FeNbO4 (Pbcn, no. 60) by r2SCAN+U → net moment 0.00 μB per formula unit
MnCoPtNi (Pmmm, no. 47) by r2SCAN (remark: another spin order may be lower) → net moment 6.78 μB per formula unit
Ni4Ge5Te3 (P-1, no. 2) by r2SCAN → net moment 0.00 μB per formula unit
Bi2Se3 (C2/m, no. 12) by HSE06+D3 → net moment 0.00 μB per formula unit
Y2Fe4SnGe3 (Amm2, no. 38) by r2SCAN → net moment 10.57 μB per formula unit
CsCl-type CoSi (Pm-3m) by rSCAN → net moment 0.87 μB per formula unit
Fe6ZnGe (P4/mmm, no. 123) by PBEsol (remark: another spin order may be lower) → net moment 13.75 μB per formula unit
MnO (R-3m) by TPSS → net moment 0.00 μB per formula unit
CdI2-type MnI2 by HSE06 (remark: in its own antiferromagnetic order) → net moment 0.00 μB per formula unit
Zr2Nb2C3 (R-3m, no. 166) by r2SCAN+rVV10 → net moment 0.00 μB per formula unit
Ga2ZrF6 (P-3m1, no. 164) by r2SCAN+rVV10 → net moment 0.00 μB per formula unit
LiVO3 (Pbcn, no. 60) by r2SCAN+U → net moment 0.00 μB per formula unit